According to r2SCAN meta-GGA, Zr2NiIr in Amm2 has a colour CIELAB (L*) of 79, a colour CIELAB (a*) of 1, a colour CIELAB (b*) of 4 and a colour CIELAB (C*) of 4.
At the r2SCAN meta-GGA level, the (100) surface of Ca5Ga6O14 in Cmc2_1 (terminated by 2 O, with CaGa beneath, from the bulk band edges) shows a surface ionization energy of 5.76 eV.